Calculated properties

* Y₃ScAl₈ in R3m: DFT-r2SCAN CIELAB lightness 84, color coordinate a* -2, color parameter b* 7, colour coordinate C* (CIELAB) 7